First-principles data

| Formula | Space group | Functional | Result |
|---|---|---|---|
| V2Ru5GaB2 | P4/mbm | r2SCAN | hull distance 65 meV per atom; crystal binding energy relative to isolated atoms 6.02 eV per atom; DOS at the Fermi level 0.46 per eV per atom; bare linear specific-heat coefficient γb 10.8 mJ/(mol K²); theoretical density 9.59 g/cm3 |
| LaRuSiN | P4/nmm, No. 129 | r2SCAN | hull distance 0.0 meV per atom; crystal binding energy relative to isolated atoms 6.14 eV per atom; DOS at the Fermi level 0.22 per eV per atom; bare linear specific-heat coefficient γb 2.12 mJ/(mol K²); theoretical density 7.04 g/cm3 |
| CaGa | Cmcm, No. 63 | r2SCAN | hull distance 0.0 meV per atom; crystal binding energy relative to isolated atoms 3.00 eV per atom; DOS at the Fermi level 0.44 per eV per atom; bare linear specific-heat coefficient γb 2.10 mJ/(mol K²); theoretical density 3.54 g/cm3 |
| InGa12Al6 | R-3m, No. 166 | r2SCAN | hull distance 82 meV per atom; crystal binding energy relative to isolated atoms 2.97 eV per atom; DOS at the Fermi level 0.34 per eV per atom; bare linear specific-heat coefficient γb 15.4 mJ/(mol K²); theoretical density 5.25 g/cm3 |
| Sr2AuIn3 | Fmmm, No. 69 | r2SCAN | hull distance 52 meV per atom; crystal binding energy relative to isolated atoms 3.00 eV per atom; DOS at the Fermi level 0.40 per eV per atom; bare linear specific-heat coefficient γb 5.70 mJ/(mol K²); theoretical density 6.93 g/cm3; formation energy with SOC -0.638 eV per atom |
| Zr5Pb3Sb | P63/mcm | r2SCAN | hull distance 0.0 meV per atom; crystal binding energy relative to isolated atoms 4.88 eV per atom; DOS at the Fermi level 0.41 per eV per atom; bare linear specific-heat coefficient γb 8.82 mJ/(mol K²); theoretical density 9.57 g/cm3; formation energy with SOC -0.512 eV per atom |
| Hf2Ni3 | I4/mmm, No. 139 | r2SCAN | hull distance 76 meV per atom; crystal binding energy relative to isolated atoms 5.76 eV per atom; DOS at the Fermi level 0.47 per eV per atom; bare linear specific-heat coefficient γb 5.55 mJ/(mol K²); theoretical density 12.07 g/cm3; formation energy with SOC -0.433 eV per atom |
| Hf2Rh3Zn | P-3m1, No. 164 | r2SCAN | hull distance 33 meV per atom; crystal binding energy relative to isolated atoms 5.97 eV per atom; DOS at the Fermi level 0.66 per eV per atom; bare linear specific-heat coefficient γb 9.42 mJ/(mol K²); theoretical density 12.72 g/cm3; formation energy with SOC -0.888 eV per atom |
| V3WRh6 | P21/m, No. 11 | r2SCAN | hull distance 42 meV per atom; crystal binding energy relative to isolated atoms 5.81 eV per atom; DOS at the Fermi level 0.80 per eV per atom; bare linear specific-heat coefficient γb 18.9 mJ/(mol K²); theoretical density 11.51 g/cm3; formation energy with SOC -0.341 eV per atom |
| Ti5Ge3 | I4/mcm, No. 140 | r2SCAN | hull distance 66 meV per atom; crystal binding energy relative to isolated atoms 5.07 eV per atom; DOS at the Fermi level 0.71 per eV per atom; bare linear specific-heat coefficient γb 13.36 mJ/(mol K²); theoretical density 5.90 g/cm3 |
| HfZr2IrCu2Al3 | Amm2, No. 38 | r2SCAN | hull distance 5 meV per atom; crystal binding energy relative to isolated atoms 5.48 eV per atom; DOS at the Fermi level 0.70 per eV per atom; bare linear specific-heat coefficient γb 14.85 mJ/(mol K²); theoretical density 8.40 g/cm3; formation energy with SOC -0.658 eV per atom |
| La3Pd8Ga3 | C2/m, No. 12 | r2SCAN | hull distance 17 meV per atom; crystal binding energy relative to isolated atoms 4.65 eV per atom; DOS at the Fermi level 0.40 per eV per atom; bare linear specific-heat coefficient γb 13.2 mJ/(mol K²); theoretical density 9.11 g/cm3 |
| BaSn2P2 | R-3m, No. 166 | r2SCAN+rVV10 | hull distance 6 meV per atom; crystal binding energy relative to isolated atoms 3.86 eV per atom; DOS at the Fermi level 0.014 per eV per atom; bare linear specific-heat coefficient γb 0.15 mJ/(mol K²); theoretical density 5.30 g/cm3; formation energy with SOC -0.608 eV per atom |
| Y6Sn2SbSe3 | C2/m, No. 12 | r2SCAN+rVV10 | hull distance 23 meV per atom; crystal binding energy relative to isolated atoms 5.23 eV per atom; DOS at the Fermi level 0.21 per eV per atom; bare linear specific-heat coefficient γb 6.1 mJ/(mol K²); theoretical density 5.81 g/cm3; formation energy with SOC -1.570 eV per atom |
| Mn2Au3Zn | Cmmm, No. 65 | r2SCAN | hull distance 6 meV per atom; crystal binding energy relative to isolated atoms 3.33 eV per atom; DOS at the Fermi level 0.32 per eV per atom; bare linear specific-heat coefficient γb 4.56 mJ/(mol K²); theoretical density 13.08 g/cm3; formation energy with SOC -0.314 eV per atom |
| PdSn4Se3 | Pm, No. 6 | r2SCAN+rVV10 | hull distance 116 meV per atom; crystal binding energy relative to isolated atoms 3.68 eV per atom; DOS at the Fermi level 0.19 per eV per atom; bare linear specific-heat coefficient γb 3.52 mJ/(mol K²); theoretical density 6.86 g/cm3; formation energy with SOC -0.367 eV per atom |